tetragonal Pd2AuZn9 (P4/mmm) by DFT-r2SCAN => bulk modulus K 127 GPa
orthorhombic YMnAlS4 (Imma) by DFT-r2SCAN => bulk modulus K 80 GPa
Ti5FeCo4 (P4/mmm) by DFT-r2SCAN => bulk modulus K 152 GPa
monoclinic HgCd2Se3 (Cc) by r²SCAN+rVV10 => bulk modulus K 54 GPa
triclinic MgCo4(P2O7)4 (P1) by r²SCAN+U => bulk modulus K 58 GPa
orthorhombic Sr2MgBiP (Cmc21) by r²SCAN+rVV10 => bulk modulus K 40 GPa
orthorhombic VMoNi4 (Pmmn), superlattice period 2 + 2 by DFT-r2SCAN => bulk modulus K 245 GPa
monoclinic Sc4ZrCo (C2/m) by DFT-r2SCAN => bulk modulus K 66 GPa
orthorhombic Zr3Ir2PdIn2Al (Amm2) by DFT-r2SCAN => bulk modulus K 148 GPa
Co3AsO8 (C2/m) by r²SCAN+U => bulk modulus K 127 GPa
tetragonal CrMn8 (I4/mmm) by PET-OMat-S (machine-learned potential) => bulk modulus K 125 GPa
orthorhombic LiGeVO4 (Imma) by r²SCAN+U => bulk modulus K 171 GPa